First-principles data

(0 2 1) beta-TiCu₃ surface | r2SCAN meta-GGA | surface energy γ 1.83 J m⁻²
Ba₂CuAuAs₂ in P6̄m2, No. 187 | HSE06 hybrid DFT | bandgap calculated with spin–orbit coupling (SOC) 0.00 eV
(1 0 0) tetragonal TlS surface in I4/mcm, No. 140, thickness t = 3.8 Å | r2SCAN meta-GGA | surface EA 4.33 eV
ScHfInAl in P4mm | r2SCAN meta-GGA | ⟨ε2^inter⟩ (800–2500 nm) 30
Ca2ScSe3 in Fddd | r2SCAN meta-GGA | electronic DOS at the Fermi energy 0.44 per eV per atom
olivine-type CaYGaO4 in Pnma, at 300 K | r2SCAN meta-GGA | phononic part of the thermal conductivity 9.7 W/m-K | lattice thermal conductivity without isotope scattering 9.9 W/m-K | lattice contribution to the thermal conductivity with 100 nm grains 5.6 W/m-K | lattice contribution to the thermal diffusivity 4.2 mm²/s | CV/V 2.33 MJ/(m³ K) | heat-capacity-weighted anharmonic phonon linewidth as a percentage of frequency 1.5
Na₂TiCl₆ in R3̄, No. 148 | r2SCAN+rVV10 shifted to the HSE06 gap | threshold energy for direct absorption of 1 per micrometer 3.51 eV | calculated absorption onset energy minus bandgap 0.03 eV | threshold energy for direct absorption of 10 per micrometer 3.68 eV | direct absorption coefficient at 589 nm 0.00 per μm | photovoltaic efficiency limit of a 0.5 μm film from direct optical transitions 1.2 %
TiCuZn in P4/nmm, No. 129 | r2SCAN meta-GGA | n(Ti 3d) per atom summed over filled states 3.0 | EF-referenced center of mass of the occupied Ti 3d partial DOS -1.47 eV | n(Cu 3d) per atom summed over filled states 9.7 | EF-referenced center of mass of the occupied Cu 3d partial DOS -3.49 eV | n(Zn 3d) per atom summed over filled states 10 | EF-referenced center of mass of the occupied Zn 3d partial DOS -7.69 eV
Y₆CO₅ in C2/m, No. 12 | r2SCAN meta-GGA | reflectance at 450 nm 27 % | reflectance at 550 nm 80 % | reflectance at 633 nm 88 % | reflectance at 650 nm 89 %
MgTe in P6₃/m, No. 176 | r2SCAN + SOC | spin-splitting energy ΔE (VB) 0.00 meV | valence-band linear Rashba/Dresselhaus spin-splitting coefficient 0.00 eV Å | conduction-electron spin splitting 0.00 meV | spin-splitting parameter α of the conduction band 0.00 eV Å
CaBiO2F in P21/m | r2SCAN meta-GGA | incompressibility 51 GPa
Fe₂PdPtTe₈ in C2/m, No. 12 | DFT (PBEsol) | a-axis lattice constant 10.59 angstrom | lattice parameter b 7.684 angstrom | lattice constant c 8.517 angstrom | calculated density 8.650 g/cm^3 | average nearest-neighbor distance 2.556 angstrom | β (conventional cell) 127.4 deg
AlZr in P4/nmm, No. 129 | HSE06 hybrid DFT | mean density of states in a window of roughly ±0.2 eV centred on EF 0.663 states/eV per atom | average Fermi velocity 4.956 10⁵ m/s
(1 1 0) SrLa₃MgAlO₈ surface in Amm2, No. 38, SrLa₃MgAlO₈ termination above SrLa₃MgAlO₈ | r2SCAN meta-GGA | surface energy γ 1.22 J m⁻²
(2 1 1) HfZrO₄ surface in I4₁md, No. 109, O termination above Zr, O, O and Zr, from the bulk band edges | r2SCAN meta-GGA | surface EA 2.48 eV
Cd₂Hg₃SeTe₄ in C2, No. 5 | Stillinger-Weber (force field) | incompressibility 44 GPa
Cs₄CaMg₃F₁₂ in R3̄m, No. 166 | r2SCAN meta-GGA | ab-plane effective electron mass 0.48 m₀ | electron effective mass along the c axis 0.44 m₀
Ti₂Ir₃Sn₂ in R3m, No. 160 | r2SCAN meta-GGA | nearest-neighbour bond length d(Ir–Sn) 2.64 angstrom | nearest-neighbour bond length d(Ti–Ir) 2.66 angstrom
GaAlN₂ in P3̄m1, No. 164 | HSE06+D3 | V/N 10.4 Å³/atom
CsTl₂MoBr₆ in P2₁/c, No. 14 | r2SCAN+U+rVV10 | saturation magnetization 0.10 T
Ti3Sn2O10 in Cmm2, (100) surface, ending in 5 O over Ti6Sn4O10, from the bulk band edges | HSE06 hybrid DFT | surface ionization potential (IP) 8.62 eV
SnHgSe2, sheet, two layers, parallel, Se over Se | HSE06+D3(BJ) | calculated band gap 0.34 eV
KTlIn2Te4 in I422 | r2SCAN+rVV10 | n(K 3p) per atom summed over filled states 6.0 | potassium 3p band centre (filled states only, valence band top at zero) -13.63 eV | n(Tl 6s) per atom summed over filled states 1.9 | thallium 6s band centre (filled states only, valence band top at zero) -4.58 eV | n(Tl 6p) per atom summed over filled states 1.1 | n(In 5s) per atom summed over filled states 1.1
Cs2NdHoO4 in P-3m1 | r2SCAN meta-GGA | ΔHf -2.82 eV/atom